DFT results

Formula; Symmetry; System; Theory; Remark; Result
magnesium manganite (MgMn2O4); P21; -; r2SCAN+U; -; formation energy from the elements -2.29 eV per atom
BaMgF4(010)/Ba3Nb2O8(01-12) heterostructure; -; -; r2SCAN+rVV10 with HSE06 band edges; -; "Ev(BaMgF4) - Ev(Ba3Nb2O8) -2.86 eV; Ec(BaMgF4) - Ec(Ba3Nb2O8) 0.413 eV"
Pd3In7; Im-3m; -; r2SCAN; -; "C11 156 GPa; C12 51.4 GPa; C44 39.2 GPa"
MnV(P2O7)2; P1; -; r2SCAN+U; -; "⟨V_Bader⟩(Mn) 7.8 Å³; ⟨V_Bader⟩(V) 6.1 Å³; ⟨V_Bader⟩(P) 2.8 Å³; ⟨V_Bader⟩(O) 15.6 Å³"
yavapaiite-type BaZr(PO4)2; -; -; r2SCAN; -; valence-band separation Ev1 − Ev2 0.01 eV
BaCuV2O7; Pnma; -; r2SCAN shifted to the HSE06 gap; -; "static index of refraction (electronic only) 1.97; electronic part of the relative permittivity (εel) 3.87; RI at 589 nm 2.01; double refraction at long wavelengths 0.112; optical birefringence at 589 nm 0.113; reciprocal dispersive power 32"
YAlTeO6; P-31c; point defect N_O; DD-RSH-CAM; -; "(3+/2+) level relative to the valence band maximum 1.89 eV; (3+/2+) level's depth below the conduction band minimum 5.63 eV; (0/-) level relative to the valence band maximum 4.47 eV; (0/-) level's depth below the conduction band minimum 3.04 eV"
SnSe(010) (Cmcm)/PrOCl(001) heterostructure; -; -; r2SCAN+rVV10 with HSE06 band edges; 4f levels left out; "Ev(SnSe) - Ev(PrOCl) 3.19 eV; Ec(SnSe) - Ec(PrOCl) -2.22 eV"
Zr5AlSb3 (10-11) surface; P63/mcm; outermost layer a half-occupied layer of Al, subsurface Zr; r2SCAN; -; outward relaxation of surface Al atoms relative to the slab center 0.14 Å
CaB2SeO6; P32; no spin; r2SCAN; -; theoretical minimum direct energy gap 5.04 eV
Cs4PdAs2S8; P-1; -; HSE06; -; theoretical bandgap 2.97 eV
BaMn3(PO4)3 (110) surface; Imma; outermost layer a half-occupied layer of Mn, subsurface O, from the bulk band edges; r2SCAN; -; CBM depth below vacuum 4.95 eV